Simulation summary

AlIr2O6 (Cmmm) / r2SCAN / largest atomic magnetic moment 0.54 μB / net magnetization 0.02 T / absolute DOS spin polarization at E_F 1 % / lowest energy among non-FM spin configurations, referenced to FM -39 meV per magnetic atom
ZnPdF6 (R-3), F interstitial (F_i), at the defect's most favorable μ limit / r2SCAN with HSE06 band edges / E_f(q = +1, E_F = E_VBM) 1.78 eV / E_f(q = 0, E_F = E_VBM) 2.64 eV / E_f(q = -1, E_F = E_VBM) 5.52 eV